DFT results

formula	functional	remark	result	experiment
Fm-3m Au (111)/R3c LiNbO3 (11-20)	r2SCAN+rVV10	this method failed a lab check: work of separation	work of separation W_sep 0.523 J m⁻²	-
Pnma Ru2Si(001) on P42/mnm SnO2(110)	r2SCAN+rVV10	this method failed a lab check: work of separation	work of separation W_sep 2.02 J m⁻²	-
P-4m2 Ga2AsP(100) [zincblende (110)] on Pnma Ca3SiO(100)	r2SCAN+rVV10	-	work of separation W_sep 1.41 J m⁻²; shortest nearest-neighbour distance across the interface 2.25 angstrom; potential step due to the interface dipole 2.78 eV	-
R-3m Bi3Se4 (0001)/R-3c Al2O3 (0001)	r2SCAN+rVV10	this method failed a lab check: work of separation	work of separation W_sep 0.481 J m⁻²	-
C2/m CoGe (100)/R-3 CaPtF6 (01-12)	r2SCAN+rVV10	this method failed a lab check: work of separation	work of separation W_sep 1.04 J m⁻²	-
I41md NbP(101) on P-6m2 WC(11-20)	r2SCAN+rVV10	-	work of separation W_sep 3.60 J m⁻²; shortest nearest-neighbour distance across the interface 1.77 angstrom; contact potential difference (CPD) -0.372 eV	-
P3_121 GeO2 (10-10)/Fd-3m ZnGa2O4 (111)	r2SCAN+rVV10	-	work of separation W_sep 2.34 J m⁻²; shortest nearest-neighbour distance across the interface 1.76 angstrom	-
I4_1/amd MoB (001)/Pmmn CuTe (001)	r2SCAN+rVV10	-	work of separation W_sep 1.03 J m⁻²; shortest nearest-neighbour distance across the interface 2.83 angstrom; contact potential difference (CPD) -0.0220 eV	-
P6_3/mmc MoS2 (0001)/C2/c SrAl4O7 (110)	r2SCAN+rVV10	-	work of separation W_sep 0.432 J m⁻²; shortest nearest-neighbour distance across the interface 2.57 angstrom; potential step due to the interface dipole -0.210 eV	-
F-43m ZnTe (110)/Ia-3 Dy2O3 (110)	r2SCAN+rVV10	-	work of separation W_sep 0.57 J m⁻²; shortest nearest-neighbour distance across the interface 1.95 angstrom; potential step due to the interface dipole 1.59 eV	-
Pnma CaZrO3 (001)/I-42d CuInSe2 (110)	r2SCAN+rVV10	-	work of separation W_sep 1.06 J m⁻²; shortest nearest-neighbour distance across the interface 1.95 angstrom; potential step due to the interface dipole -1.10 eV	-
Pmmn RuB2 (001)/I4_1/a NbO2 (100)	r2SCAN+rVV10	this method failed a lab check: work of separation	work of separation W_sep 1.32 J m⁻²	-
Fd-3m LaNi2 (111)/Pm-3m PdCu3 (111)	r2SCAN+rVV10	-	work of separation W_sep 2.89 J m⁻²; shortest nearest-neighbour distance across the interface 2.51 angstrom; contact potential difference (CPD) -1.52 eV	-
Ni(001) on Al2O3(01−12) (corundum structure)	r2SCAN+rVV10	this method failed a lab check: a work of adhesion's change between two substrates	work of separation W_sep 1.61 J m⁻²; work of adhesion Wad (at most 2γ_metal) 1.61 J m⁻²; angle of contact 117 °	Ni on Al2O3: work of adhesion = 0.645 J/m² (solid metal)
P4/nmm PrOCl (001)/F-43m GaAs (100)	r2SCAN+rVV10	-	work of separation W_sep 0.515 J m⁻²; shortest nearest-neighbour distance across the interface 2.79 angstrom; potential step due to the interface dipole -0.0944 eV	-
Fm-3m NaI (100)/P-4m2 CdZnTe2 (001) [zincblende (100)]	r2SCAN+rVV10	-	work of separation W_sep 0.361 J m⁻²; shortest nearest-neighbour distance across the interface 3.17 angstrom; potential step due to the interface dipole -0.854 eV	-